Q: What does r²SCAN+U give for H1 Mo1 O2 in R3m?
A: The total spin moment per formula unit is 0.00 μB.

Q: What does PBE give for Na3 O4 Ru1 in P2/c?
A: The net magnetic moment is 0.00 μB/formula unit.

Task: estimate the r²SCAN+rVV10 result for Ge1 P2 Sr1 in I-42d.
Answer: magnetic moment 0.00 μB per formula unit

Q: What does r2SCAN give for Be1 Ca1 Cl6 Cs2 in Fm-3m?
A: The magnetic moment is 0.00 μB per formula unit.

Q: What does r2SCAN give for C2 Hf3 Pb2 Zr1 in P3m1?
A: The magnetic moment per formula unit is 0.00 μB.

Task: estimate the LDA result for Fe1 Mn2 Ni9 in P4/mmm.
Answer: total magnetic moment 14.01 μB per formula unit

Q: What does PBE give for YNdO3 in P3m1 (remark: another spin order may be lower)?
A: The net moment per formula unit is 3.0 μB.

Task: estimate the r2SCAN result for Ba2 O6 W1 Yb1 in Fm-3m.
Answer: magnetic moment per formula unit 0.02 μB

Task: estimate the r²SCAN+rVV10 result for Ag2 C2 F12 Fe1 O4 Sb1 in Cm.
Answer: total spin moment 5.00 μB/formula unit

Task: estimate the r²SCAN0 result for Sr6MgPt7F42 in R-3.
Answer: net moment 0.00 μB/formula unit

Q: What does r2SCAN give for H3 Y2 in P42/mcm?
A: The total spin moment is 0.00 μB/formula unit.

Task: estimate the r²SCAN+rVV10 result for B18 Na3 Ti8 in R-3m.
Answer: total magnetic moment 0.00 μB per formula unit

Q: What does r2SCAN give for Sr3La2As4 in C2/m?
A: The total magnetic moment per formula unit is 0.00 μB.

Q: What does r²SCAN+rVV10 give for Bi1 O6 Sr1 Te1 Tl1 in F-43m?
A: The magnetic moment per formula unit is 0.00 μB.

Task: estimate the rMS-RPBEl result for Bi3 O9 Ru2 Sc1 in C2/m (remark: another spin order may be lower).
Answer: total spin moment 2.22 μB per formula unit

Q: What does r²SCAN+rVV10 give for TiV2O4 in Fd-3m?
A: The magnetic moment per formula unit is 0.00 μB.

Task: estimate the r²SCAN+D4 result for zirconyl sulfate in Cmc21.
Answer: net moment per formula unit 0.00 μB

Q: What does rMS-RPBEl give for Br12 Os1 S2 in C2/m (remark: another spin order may be lower)?
A: The magnetic moment per formula unit is 2.00 μB.

Q: What does r2SCAN give for Cs2 Na1 O6 Os1 in Fmm2 (remark: the magnetic order is undecided)?
A: The total spin moment is 0.00 μB per formula unit.

Q: What does r²SCAN+rVV10 give for C8 Ge1 Si7 in P3m1?
A: The total spin moment is 0.00 μB/formula unit.

Q: What does BLYP give for MnFeNi6 in P4/mmm?
A: The magnetic moment is 9.64 μB per formula unit.

Q: What does r2SCAN give for Al6 Mn1 in Cmcm?
A: The total spin moment per formula unit is 0.00 μB.

Task: estimate the PBE result for distrontium rhodate in I4/mmm.
Answer: net magnetic moment 1.00 μB/formula unit

Q: What does LDA give for Nb1 O8 Ti2 V1 in Pmmm (remark: another spin order may be lower)?
A: The total magnetic moment is 1.54 μB per formula unit.